According to DFT-r2SCAN, RbNpF5 (space group C2/c, No. 15) has a volume of 24.4 Å³/atom.